| formula | space group | case | method | remark | result |
|---|---|---|---|---|---|
| Cu<sub>6</sub>NbVTe<sub>8</sub> | P-42m | v<sub>Te</sub>, site 4n at 0.25 0.25 0.37, in the growth that favours it most | r2SCAN+rVV10 with HSE06 band edges | further charges may be stable | formation energy with Fermi level at valence band top (charge +1) 2.41 eV |
| NH4VO2(HPO4) | Pca21 | - | r2SCAN+rVV10 | - | quadrupole coupling size (V) 6.96 MHz; highest NQR line (V) 1.46 MHz; field gradient Vzz (P) -2.91 ×10²¹ V/m²; field gradient's asymmetry (P) 0.17 |